{"compound": "monoclinic Fe8Si3O16", "space_group": "Cm, #8", "method": "r2SCAN+U", "maximum magnetic moment on an individual atom [Bohr magnetons]": 3.92, "spontaneous magnetization [T]": 0.00, "E(lowest non-FM order) − E(FM) [meV per magnetic atom]": -87}
{"compound": "HgGaBSe4", "space_group": "I-4", "method": "r2SCAN+rVV10", "lowest zone-center optical phonon frequency [cm⁻¹]": 51, "frequency of the highest optical mode at the Γ point (LO–TO splitting included) [cm⁻¹]": 586}
{"compound": "hexagonal InB5N6", "space_group": "P-62m, #189", "method": "PBE0", "calculated energy band gap [eV]": 5.2}
{"compound": "hexagonal Ni3In2Ge", "space_group": "P-6m2, #187", "method": "r²SCAN", "ρ_calc [g cm⁻³]": 8.33, "energy above the convex hull of competing phases [meV atom⁻¹]": 7, "cohesion energy [eV/atom]": 4.01, "electronic density of states at the Fermi level N(EF) [per eV per atom]": 0.57}
{"compound": "WS2, doped with 10^20.55 cm⁻³ Nb, grown at 1100 °C with anion share 0.78", "method": "VASP (PBEsol)", "decimal logarithm of the hole number density per cubic centimetre": 20.55, "dopant supersaturation [eV]": -0.284}
{"compound": "orthorhombic KInCl2(151) surface", "space_group": "Cmcm, #63", "method": "r2SCAN+rVV10", "surface energy per unit area [J/m²]": 0.2}
{"compound": "tetragonal TlFeS2", "space_group": "I-4m2, #119", "method": "r²SCAN", "ρ_calc [g cm⁻³]": 5.93, "cohesion energy [eV/atom]": 3.69, "experimental value": "TlFeS2 (raguinite): density 6.4 g/cm³ (measured specific gravity)"}
{"compound": "trigonal Ca2HgN", "space_group": "P-3m1, #164", "system": "wavelength: 1550, thickness: 10", "method": "PBEsol, from the optical spectrum", "plasma frequency of the Drude term [eV]": 4.47}